Computed values

Compound, Space group, Theory, Result
Ni₆Sn₂B, "Fm3̄m, No. 225", r2SCAN, Ni-3d N(E_F) per eV per Ni atom 0.66; Sn-5s N(E_F) per eV per Sn atom 0.048; Sn-5p N(E_F) per eV per Sn atom 0.39; B-2p N(E_F) per eV per B atom 0.21
CaEuPb2, P4/mmm, r2SCAN, 6p-projected electron count per Pb site in the occupied bands 3.0; occupied Pb 6p band center relative to the Fermi level -1.91 eV